First-principles data

Calculations on Mn<sub>3</sub>CdO<sub>6</sub> in No. 65 with PBE+U (remark: another spin order may be lower) yield a net moment per formula unit of 11.0 μB.
With r2SCAN, we obtain for Y<sub>2</sub>Au<sub>2</sub>Sn in No. 136 a total spin moment per formula unit of 0.00 μB.